Calculated properties

compound, symmetry, method, result
cubic cesium lead tribromide, -, PET-OMat-S (machine-learned potential), volume of the conventional unit cell 216.7 Å³; number of atoms in the cell 5
Ca₃Ba₂Sb₄, "P2₁/c, no. 14", r²SCAN+rVV10, unit-cell volume 608.0 Å³; number of formula units Z 2; volume per atom 33.78 Å³